DFT results

We ran r²SCAN on CaPb4S5 (001) in Immm, no. 71 (film thickness 10.4 Å) and found that its specific surface energy is 0.61 J m⁻².

When ScNb2Ga2 in P4/mbm, no. 127 is calculated with r²SCAN, the ε2^inter(0.5 eV) is 48, the ε2^inter(0.75 eV) is 31, the ε2^inter(1 eV) is 27, the ε2^inter(1.25 eV) is 21, the ε2^inter(1.5 eV) is 22 and the ε2^inter(2 eV) is 15.